According to PET-OMat-S (machine-learned potential), the neutral point defect Vac_Hf (14-fold site) in Zr2Hf2O in P4/mmm (40-atom supercell, elemental reference states) has an E_f of 2.15 eV.